Simulation summary

crystal & symmetry & functional & result \\
\hline
Mg2PI & P3m1, #156 & RPBE+D3 & unit cell volume 100.7 Å³; number of atoms in the cell 4 \\
Bi2NiRuO6 & P21/c, #14 & r2SCAN+U & cell volume 246.0 Å³; number of atoms in the cell 20 \\
LuNiGa2S5 & P3m1, #156 & rev-vdW-DF2 & unit cell volume (9 atoms) 184.5 Å³ \\
N & P63/mmc & rev-vdW-DF2 & cell volume V 85.88 Å³; number of atoms in the cell 4; volume per atom 21.47 Å³ \\
Mn7B8 & Cm, #8 & PBE & volume of the conventional unit cell (Z = 2) 254.1 Å³; volume per atom 8.470 Å³ \\
Nb2AuC & P63/mmc, #194 & MS-PBEl & unit cell volume 118.4 Å³; number of formula units Z 2 \\
TiVGe & P4/nmm, #129 & r2SCAN+SOC & cell volume (Z = 2) 89.71 Å³ \\
Pb6Se5 & C2/m & r²SCAN & volume of the unit cell 672.3 Å³; number of atoms in the cell 22; volume per atom 30.56 Å³ \\
NiSn & Pm-3m, #221 & LDA & unit cell volume (2 atoms) 30.23 Å³ \\
alpha-ThSi2-type lanthanum digermanide & I41/amd, #141 & r²SCAN & cell volume V 289.6 Å³; number of atoms in the cell 12 \\
CO2 & Cc & PBEsol & volume of the unit cell (Z = 8) 190.0 Å³ \\
Co4Mn5S8Cl2 & Pmm2, #25 & r2SCAN+rVV10 & unit cell volume 386.1 Å³; number of atoms in the cell 19 \\